{"compound": "orthorhombic Ta2AgSe4", "space_group": "Pmc21, #26", "method": "a learned potential, on slabs that it relaxed and DFT didn't", "mean surface energy γ of the equilibrium morphology (slabs relaxed by ML force field, not by DFT) [J/m2]": 0.77, "area fraction of the dominant facet family in the Wulff shape (MLIP-relaxed slabs, no DFT relaxation) [%]": 37, "flatness of the equilibrium crystal shape from slabs relaxed with a machine-learning potential rather than DFT": 1.54, "equilibrium morphology elongation (slabs optimised with an ML potential, not with DFT)": 1.04, "Wulff particle sphericity Ψ (surface slabs relaxed by a machine-learning force field, not DFT)": 0.89}
{"compound": "trigonal Hf5BN3", "space_group": "P3m1, #156", "system": "face: (1 0 4)", "method": "a learned potential, on slabs that it relaxed and DFT didn't", "mean surface energy γ of the equilibrium morphology (slabs relaxed by ML force field, not by DFT) [J/m2]": 2.00, "area fraction of the dominant facet family in the Wulff shape (MLIP-relaxed slabs, no DFT relaxation) [%]": 92, "flatness of the equilibrium crystal shape from slabs relaxed with a machine-learning potential rather than DFT": 1, "equilibrium morphology elongation (slabs optimised with an ML potential, not with DFT)": 1.04, "Wulff particle sphericity Ψ (surface slabs relaxed by a machine-learning force field, not DFT)": 0.83, "Wulff area fraction of {104} from slabs relaxed with a machine-learned potential and not with DFT [%]": 0.00}
{"compound": "monoclinic IrSr3O6", "space_group": "P21/c, #14", "method": "a learned potential, on slabs that it relaxed and DFT didn't", "mean surface energy γ of the equilibrium morphology (slabs relaxed by ML force field, not by DFT) [J/m2]": 1.15, "area fraction of the dominant facet family in the Wulff shape (MLIP-relaxed slabs, no DFT relaxation) [%]": 29, "flatness of the equilibrium crystal shape from slabs relaxed with a machine-learning potential rather than DFT": 1.01, "equilibrium morphology elongation (slabs optimised with an ML potential, not with DFT)": 1.08, "Wulff particle sphericity Ψ (surface slabs relaxed by a machine-learning force field, not DFT)": 0.95}